Computed values

1. Mg4Al3 (space group P6/mmm): r2SCAN real permittivity ε′ at 633 nm -35, optical dielectric constant (imaginary part, 633 nm) 15
2. LiAc2CoO6 (space group I4/mmm): r2SCAN+U formation energy from the elements -2.59 eV per atom